DFT results

We ran PBEsol on CaZn₂O₃ (P3m1) and found that its unit cell volume is 81.03 Å³, its number of formula units Z is 1 and its volume per atom is 13.50 Å³.
We ran r2SCAN+rVV10 on NaAlSi₂C₃ (P6₃/mmc) and found that its unit cell volume is 159.0 Å³, its number of formula units Z is 2 and its volume per atom is 11.36 Å³.
When CsKS (R-3m) is calculated with LDA, the unit cell volume (hexagonal axes) is 648.2 Å³ and the number of atoms in the cell is 18.
When YMgGa (P6̄2m) is calculated with PBE, the unit cell volume is 204.4 Å³ and the number of formula units Z is 3.
We ran r2SCAN on rock-salt GeSe (Fm3̄m) and found that its unit cell volume (8 atoms) is 176.2 Å³.
When Ca₂HIO₆ (P1) is calculated with r2SCAN, the unit cell volume (10 atoms) is 138.4 Å³.
We ran PET-OMat-S+D3(BJ) (machine-learned potential) on KLaSn2O6 (P4/mmm) and found that its unit cell volume is 136.3 Å³, its number of formula units Z is 1 and its volume per atom is 13.63 Å³.
When NbRu₂CN₂ (Amm2) is calculated with PBEsol, the unit cell volume (12 atoms) is 119.9 Å³.
We ran r2SCAN on KSc6Zr2N9 (P63/mmc) and found that its unit cell volume is 442.8 Å³ and its number of atoms in the cell is 36.
When Sr₃Cu₂Mo₄O₁₆ (P1) is calculated with r2SCAN+U, the unit cell volume is 357.0 Å³, the number of formula units Z is 1 and the volume per atom is 14.28 Å³.
We ran r2SCAN on Ga₃AlP₄ (Cm) and found that its unit cell volume (16 atoms) is 324.8 Å³.
When MnPtO4 (C2/m) is calculated with SevenNet-l3i5+D3(BJ) (machine-learned potential), the unit cell volume (Z = 2) is 131.1 Å³.